Calculated properties

r2SCAN meta-GGA predicts that Hf₄CuGe₄ (C2/m, monoclinic) has an E_form of -0.63 eV per atom.
SCAN gives Sr₂PdGa₃ (Pmm2, orthorhombic) (remark: doubtful: it includes the strain energy of another functional's geometry) an E_form of -0.65 eV per atom.
r2SCAN meta-GGA gives ordered K₀.₇₅Li₀.₂₅Au₂ (R3m, rhombohedral) an E_form of -0.32 eV per atom.
r²SCAN+rVV10 predicts that Cu₂Ga₂Te₃Se (C2, monoclinic) has an E_form of -0.37 eV per atom.
optB88-vdW gives Nb₂N (diniobium nitride) (Pnnm, orthorhombic) (remark: doubtful: it includes the strain energy of another functional's geometry) an E_form of -0.98 eV per atom. Experimentally, Nb2N (phase not stated) has a formation enthalpy of -256 kJ/mol, or -0.884 eV/atom.
r2SCAN meta-GGA gives Cs₃Rb₂NpO₆ (C2/m, monoclinic) an E_form of -2.16 eV per atom.
r²SCAN+rVV10 gives BaAgPoF (P4/nmm, tetragonal) an E_form of -2.08 eV per atom.
r2SCAN meta-GGA gives NH₄PbCl₃ (R3, rhombohedral) an E_form of -0.89 eV per atom.
r²SCAN+D3(BJ) predicts that VS2H (R3m) has an E_form of -0.77 eV per atom.
r2SCAN meta-GGA predicts that LuMn₂ (Cmcm, orthorhombic) has an E_form of -0.11 eV per atom.
rev-vdW-DF2 gives MoSnS₄ (Pmmn, orthorhombic) an E_form of -0.47 eV per atom.
r²SCAN+rVV10 predicts that Tl₃InO₃ (P2₁/m, monoclinic) has an E_form of -1.13 eV per atom.
r2SCAN meta-GGA predicts that Na₂PtH₆ (Fm-3m, cubic) has an E_form of -0.44 eV per atom.
r2SCAN meta-GGA predicts that Ba₆Y₂Al₄O₁₅ (C2, monoclinic) has an E_form of -3.33 eV per atom.
r²SCAN+rVV10 predicts that SrPtPdO6 (P312) has an E_form of -1.07 eV per atom.
r2SCAN meta-GGA predicts that LaRh₂Si₂ (I4/mmm, tetragonal) has an E_form of -1.13 eV per atom.
SevenNet-l3i5 (machine-learned potential) predicts that Rb₂AcYSe₄ (P2/m, monoclinic) has an E_form of -1.76 eV per atom.
HSE06+D3(BJ) gives ordered Ta₀.₅Nb₀.₅Te₂ (R3m, rhombohedral) an E_form of -0.49 eV per atom.
r²SCAN+rVV10 gives SeS (selenium monosulfide) (P4/nmm, tetragonal) an E_form of 0.21 eV per atom.
r2SCAN meta-GGA gives Sc₂PdAl₃ (P6₃/mmc, hexagonal) an E_form of -0.74 eV per atom.
r²SCAN+rVV10 predicts that SiTe (R-3m) has an E_form of 0.05 eV per atom.
r2SCAN meta-GGA gives Ti₂VMo₂Tc₂ (R-3m, rhombohedral) an E_form of -0.37 eV per atom.
r²SCAN+D3 predicts that Ni₂HfGa (Fm-3m, cubic) has an E_form of -0.57 eV per atom.
MS2 gives Heusler Ru₂MnGa (Fm-3m, cubic) an E_form of -0.39 eV per atom.